Calculated properties

Tl2DyInI6 in R3
functional: r2SCAN+rVV10
remark: 4f levels left out
energy above the convex hull: 48 meV/atom
mass per unit volume: 5.43 g cm⁻³
formation enthalpy with spin-orbit coupling: -0.951 eV/atom

CsCu2ICl2 in P21/m
functional: r2SCAN and r2SCAN+rVV10
frequency of the highest polar LO mode: 245 cm^-1